DFT results

1. Au2Ti7N6 (P-3m1): r²SCAN calculated density 8.14 g cm⁻³, cohesive energy of the solid 6.19 eV atom⁻¹, electronic DOS g(EF) 0.53 per eV per atom